First-principles data

| compound | space group | case | theory | remark | result | expt. |
|---|---|---|---|---|---|---|
| CaLa9Y2 intermetallic | P4/mmm, No. 123 | neutral V_La (site 4 of 4), pure-element reservoirs, 24-atom supercell | DFT (r2SCAN) | - | defect formation energy 1.44 eV | - |
| Ga2GeAs2 | R3m, No. 160 | - | DFT (r2SCAN) | - | energy of formation -0.35 eV/atom | - |
| RuAuAl2 intermetallic | Cmmm, No. 65 | - | DFT (r2SCAN) | - | volume 14.4 Å³/atom | - |
| zincblende GaAs | - | -1% equibiaxial strain in (110) | GFN1-xTB (tight binding) | - | energy relative to the unstrained cell 1.560 meV/atom; mean in-plane stress, positive in tension -1.066 GPa | - |
| yttrium copper telluride (Y2Cu2Te) | P-6m2, No. 187 | - | DFT (r2SCAN) | - | volume 23.2 Å³/atom | - |
| CrGeAsO | Pmc21, No. 26 | - | DFT (r2SCAN) | - | field gradient Vzz (Cr) -2.68 ×10²¹ V/m²; field gradient's asymmetry (Cr) 0.25; quadrupole coupling size (Cr) 9.71 MHz; highest NQR line (Cr) 4.91 MHz; field gradient Vzz (Ge) 6.50 ×10²¹ V/m²; field gradient's asymmetry (Ge) 0.76 | - |
| Ag(111) [Fm-3m]/SnO2(101) [P42/mnm] contact, fit 3 | - | - | r²SCAN+rVV10 with HSE06 band edges | this method failed a lab check: a barrier's change between two metals on one substrate | electron barrier -0.0149 eV; hole barrier 2.87 eV | Ag on SnO2: Schottky barrier for electrons = 0.65 eV (298 K, photoresponse) |
| Li2Pd(OH)6 | P-3, No. 147 | - | r²SCAN+rVV10 | - | energy above hull 0.0 meV/atom; cohesive energy 3.82 eV/atom; density 3.43 g/cm³ | - |